Calculated properties

With PET-OMAD-S (machine-learned potential), we obtain for VNbGe4 [C2/m] a conventional cell volume of 181.9 Å³, a number of formula units Z of 2 and a volume per atom of 15.16 Å³.

With r2SCAN+rVV10, we obtain for CaCo2O4 [P21/m] a unit cell volume of 147.7 Å³ and a number of formula units Z of 2.

Calculations on Pt2ZnIn [P4/mmm] with r²SCAN yield a conventional cell volume of 63.28 Å³ and a number of formula units Z of 1.

Calculations on (SF3)(BF4) [R3m] with r2SCAN+rVV10 yield a unit cell volume (hexagonal axes, 27 atoms) of 376.9 Å³.

Calculations on Sc3InN4 [C2/m] with PET-MAD-S 1.6 (machine-learned potential) yield a volume of the conventional unit cell of 186.4 Å³ and a number of formula units Z of 2.

Calculations on SrGaGeH [P3m1] with LDA yield a cell volume V (4 atoms) of 72.21 Å³.

With r2SCAN+U, we obtain for SrCo2GeO6 [P63/m] a unit cell volume (Z = 2) of 244.0 Å³.

Calculations on Zr2PdPt3Al2 [P3m1] with EAM (force field) (remark: doubtful: it relaxed to a cell whose proportions differ from the given one's by over 8%) yield a volume of the unit cell (Z = 1) of 148.8 Å³ and a volume per atom of 18.61 Å³.

Calculations on Heusler Fe2VAl with r²SCAN yield a cell volume of 181.1 Å³ and a number of atoms in the cell of 16.

With r²SCAN, we obtain for BaBPO5 (barium borophosphate) [P3121] a volume of the conventional unit cell of 308.6 Å³ and a number of formula units Z of 3.

With RPBE, we obtain for 4H-germanium a conventional cell volume of 196.9 Å³ and a number of atoms in the cell of 8.

With r²SCAN, we obtain for La2Au3Sb [Pmm2] a cell volume (6 atoms) of 154.6 Å³ and a volume per atom of 25.77 Å³.

Calculations on ferroelectric LiNbO3 [R3c] with r²SCAN yield a conventional cell volume (hexagonal axes, 30 atoms) of 317.4 Å³.

With r²SCAN, we obtain for Sr5BiCuTi5O18 [P3] a conventional cell volume of 359.4 Å³, a number of formula units Z of 1 and a volume per atom of 11.98 Å³.

Calculations on Ba16GdSc15O40 [Pm] with r²SCAN yield a unit cell volume of 1150 Å³ and a number of formula units Z of 1.

With LDA, we obtain for HfTiO4 (hafnium titanate) [P-4m2] a cell volume V of 59.81 Å³ and a number of atoms in the cell of 6.